1. Pd3Pt4In2 (C2/m): r2SCAN E_hull 18 meV atom⁻¹, cohesive energy 4.83 eV/atom, DOS at the Fermi level 0.51 per eV per atom, Sommerfeld parameter γ from the bare DOS at E_F 10.89 mJ/(mol K²), volumetric mass density 15.34 g cm⁻³, SOC-corrected formation energy -0.385 eV/atom